Compound  Space group  Method  OH adsorption free energy [eV]  Oxygen evolution overpotential η [V]  ΔG_O* − ΔG_OH* [eV]  Absolute deviation of ΔG_O − ΔG_OH from 1.6 eV [eV]
Sr₂InRuO₆  No. 148  r2SCAN  0.50  0.63  1.47  0.13